Calculated properties

At the DFT-r2SCAN level, gold dissolved at low concentration in Mo24AuSi7 (space group Im-3, No. 204) shows a dopant heat of solution ΔH_sol of 0.62 eV, a dissolution energy per dopant atom at saturation of 0.62 eV, a volume change per dopant atom of 5.4 Å3 and a binding energy of the impurity-vacancy pair of 0.06 eV.